* monoclinic HfSnPt2S8 (space group P2/m, No. 10): rVV10 unit cell volume (Z = 1) 253.8 Å³